{"compound": "Cs3TaO4", "space_group": "Pnma", "method": "HSE06", "energy of formation [eV per atom]": -2.26}
{"compound": "triclinic Eu3NpO7", "space_group": "P-1, no. 2", "method": "r²SCAN", "electrons per atom (filled shells, Np 5f)": 3.6, "band centre from the Fermi level (filled shells, Np 5f) [eV]": -3.21, "electrons per atom (filled shells, O 2p)": 4.6, "band centre from the Fermi level (filled shells, O 2p) [eV]": -3.90}